Simulation summary

MACE-MPA-0 (machine-learned potential) run on Al5PAs3Sb (space group Imm2), Imm2-ordered, unlike-pair fraction 20% finished: volume = 23.9 A^3/atom